Simulation summary

HSE06+D3 predicts that a freestanding sheet of trigonal ordered InTe₀.₅Se₀.₅ (P3̄m1, #164) (number of layers: 1) (remark: doubtful) has a surface electron affinity of 3.94 eV.
r²SCAN+rVV10 shifted to the HSE06 gap gives C16H18BrNO2 (P21) an onset of direct absorption at 1 per μm of 5.14 eV, a calculated onset above band gap of 0.01 eV, an onset of direct absorption at 10 per μm of 5.29 eV, a direct absorption at 589 nm of 0.00 per μm and an efficiency of an ideal solar cell 0.5 μm thick by direct absorption of 0.0 %.
r²SCAN+rVV10 gives monoclinic C₁₃H₂₃BN₂ (P2₁, #4) an energy above hull of 170 meV/atom, a cohesive energy of 4.46 eV/atom and a density of 1.25 g/cm³.
DFT-r2SCAN predicts that trigonal ZrNb₃Sn₂C₂ (P3m1, #156) has a volume of 16.4 Å³ per atom.
r²SCAN+U predicts that triclinic CaCr₄(PO₄)₄ (P1, #1) has an elastic constant (C24) of -1.0 GPa, an elastic constant (C25) of -12.2 GPa, an elastic constant (C26) of 18.3 GPa, an elastic constant (C34) of 10.3 GPa, an elastic constant (C35) of -22.8 GPa and an elastic constant (C36) of -0.9 GPa.
DFT-r2SCAN gives In substituting for Ni in B2 NiAl (Pm-3m) (1 in 16) a lattice constant a of 2.897 Å, a mean distance from the doped site to its 8 nearest neighbours of 2.665 Å and a change in volume per atom of 3.663 %.
r²SCAN shifted to the HSE06 gap gives rhombohedral In₄SnS₈ (R3m, #160) a calculated onset above band gap of 0.90 eV, an onset of direct absorption at 10 per μm of 3.35 eV, a direct absorption at 589 nm of 0.94 per μm and an efficiency of an ideal solar cell 0.5 μm thick by direct absorption of 17.5 %.
DFT-HSE06 predicts that MgCd2Cl6 (C2/m) (on the lattice of MgZn2Cl6) has a mean electron effective mass of 0.40 electron masses.
DFT-r2SCAN predicts that the 119Sn Mössbauer spectrum of La2Pd6Sn (P-3m1) has an isomer shift against CaSnO3 or SnO2 (Sn) of 1.69 mm/s, a quadrupole splitting (Sn) of 0.83 mm/s, a field gradient Vzz (Sn) of -10.0 ×10²¹ V/m² and a field gradient's asymmetry (Sn) of 0.00.
DFT-r2SCAN predicts that orthorhombic Rb₂Np₂O₇ (Imma, #74) has a mean electron effective mass of 3.60 electron masses.
DFT-r2SCAN gives Mn substituting for Ru in monoclinic RuCo₂NiAl₄ (C2, #5) (substituted fraction x = 1/4) a largest spin moment on one atom of 3.211 μB.
DFT-PBEsol predicts that I substituting for Se in monoclinic Sc₄BiTe₂Se (P2/m, #10) (substituted fraction x = 1/4) has a density of states within about 0.4 eV of the Fermi level of 0.598 states/eV per atom.
r²SCAN and r²SCAN+rVV10 predicts that monoclinic LiTlHPO₃ (C2, #5) has a largest Pockels coefficient of 4.81 pm/V, a largest n3r of 29.4 pm/V and a largest n3r over the permittivity along the field of 2.16 pm/V.
r²SCAN+D3(BJ) gives the trigonal WAlN₂ (112̄0) surface (P3m1, #156) (film thickness 7.5 Å) a calculated band gap of 0.00 eV.
DFT-PBEsol gives orthorhombic Sc₄Y₃N₇ (Immm, #71) a lowest optical phonon at the zone centre (negative if imaginary) of 111.4 cm⁻¹.
DFT-r2SCAN gives monoclinic Sc₆Sb₃As₂Se (C2/m, #12) a plasma frequency of 3.15 eV, a rms Fermi velocity of 6.15 ×10⁵ m/s, a resistivity times mean free path of 31.0 ×10⁻¹⁶ Ω m², a lowest plasma frequency of 2.95 eV, a highest plasma frequency of 3.29 eV and a resistivity times mean free path along best axis of 28.3 ×10⁻¹⁶ Ω m².
DFT-HSE06 gives Ga2Al4N3As3 (Pmm2) (remark: without LO-TO splitting) a highest zone-center phonon frequency of 626 cm⁻¹.
r²SCAN+rVV10 with HSE06 band edges predicts that 1L-AlOCl/1L-SnSe₂ (remark: this method failed a lab check: barrier for holes) has a hole barrier from the lower sheet into the upper of 2.40 eV.
r²SCAN+rVV10 predicts that Fm-3m ZrN(100) on R-3m MoB2(10-14) has a work of separation of 2.44 J/m², a shortest distance across of 2.42 Å and a contact potential of -2.65 eV.
r²SCAN with HSE06 band edges predicts that Mg substituting for Li in triclinic KLi₄NbO₅ (P1̄, #2) (site multiplicity 2, Wyckoff letter i, coordinates 0.16, -0.0, 0.38) (remark: further charges may be stable) has a zero phonon line (hole capture at charge 0) of 4.66 eV, a relaxation energy (hole capture at charge 0) of 0.68 eV, a mean phonon energy (hole capture at charge 0) of 82 meV, a lower bound on the Huang Rhys factor (hole capture at charge 0) of 8.3, a classical barrier to nonradiative capture (hole capture at charge 0) of 5.77 eV and an emission peak if radiative (hole capture at charge 0) of 3.98 eV.
r²SCAN+rVV10 gives Zr3BiTe (P21/m) an electrons per atom (filled shells, Zr 4d) of 3.2, a band centre from the Fermi level (filled shells, Zr 4d) of -1.71 eV, an electrons per atom (filled shells, Bi 6s) of 1.6, a band centre from the Fermi level (filled shells, Bi 6s) of -11.51 eV, an electrons per atom (filled shells, Bi 6p) of 3.6 and a band centre from the Fermi level (filled shells, Bi 6p) of -3.21 eV.
DFT-r2SCAN predicts that monoclinic NaTbSi₂O₆ (P2₁/c, #14) has a field gradient Vzz (Na) of 1.18 ×10²¹ V/m², a field gradient's asymmetry (Na) of 0.45, a quadrupole coupling size (Na) of 2.96 MHz and a highest NQR line (Na) of 1.53 MHz.
DFT-r2SCAN gives monoclinic Mg₃Zr₂TiN₆ (C2/m, #12) a hole mass (at 25° from [101]) of 0.49 m_e, a hole mass (along b) of 0.64 m_e and a hole mass (at 17° from [10−1]) of 1.4 m_e.
r²SCAN with HSE06 band edges predicts that Sc substituting for Hf in orthorhombic HfO₂ (Pca2₁, #29) has a transition level above valence band (0/-1) of 0.92 eV and a transition level below conduction band (0/-1) of 5.17 eV.